Computed values

| Formula | Functional | Remark | Result |
|---|---|---|---|
| monolayer GaS on Ir(100) | r²SCAN+rVV10 | the sheet didn't stay whole | work per unit area to rigidly separate the interface 1.97 J m-2; interlayer distance 2.17 Å; contact work function 5.75 eV; vacuum level shift on adding the 2D layer -1.14 eV |
| AlO1.09N0.27/ML WSe2 insulator-semiconductor interface | r²SCAN with hybrid band edges | a learned potential made the glass; this method failed its lab check | conduction band offset (CBO, AlO1.09N0.27 minus WSe2) 1.09 eV; valence band offset (VBO, barrier for holes from WSe2 into AlO1.09N0.27) 3.073 eV |